{"formula": "Mn3AlSi2", "sg": "P4mm, no. 99", "xc": "r²SCAN", "conventional cell volume (Z = 1) [Å³]": 82.80}
{"formula": "Ta3W4Cr", "sg": "P4/mmm", "xc": "r²SCAN", "cell volume [Å³]": 128.3, "number of formula units Z": 1}
{"formula": "Cs2FeBrF6", "sg": "I4/mmm", "xc": "r²SCAN", "unit cell volume (Z = 2) [Å³]": 398.7}
{"formula": "Pd8TeS", "sg": "P-4, no. 81", "xc": "HSE06", "unit cell volume [Å³]": 159.0, "number of formula units Z": 1}
{"formula": "TiMo", "sg": "R-3m", "xc": "r²SCAN", "volume of the unit cell (hexagonal axes) [Å³]": 96.85, "number of formula units Z": 3}
{"formula": "La5S7", "sg": "C2/m, no. 12", "xc": "r2SCAN+rVV10", "volume of the conventional unit cell [Å³]": 642.0, "number of atoms in the cell": 24}
{"formula": "LaB6", "sg": "Pm-3m, no. 221", "xc": "r²SCAN", "cell volume [Å³]": 71.61, "number of atoms in the cell": 7}
{"formula": "La2MnNiO6", "sg": "Fm-3m, no. 225", "xc": "r²SCAN", "unit cell volume [Å³]": 456.0, "number of atoms in the cell": 40, "volume per atom [Å³]": 11.40}
{"formula": "Co2Cu", "sg": "P4/mmm, no. 123", "xc": "revPBE", "conventional cell volume (3 atoms) [Å³]": 42.14}
{"formula": "CuZr", "sg": "Cm, no. 8", "xc": "PBEsol", "cell volume [Å³]": 270.3, "number of atoms in the cell": 16}
{"formula": "Ba2CdO3", "sg": "Immm, no. 71", "xc": "r²SCAN", "volume of the conventional unit cell [Å³]": 219.3, "number of atoms in the cell": 12, "volume per atom [Å³]": 18.28}
{"formula": "Hf4AlN3", "sg": "P63/mmc", "xc": "PW91", "cell volume [Å³]": 221.5, "number of formula units Z": 2}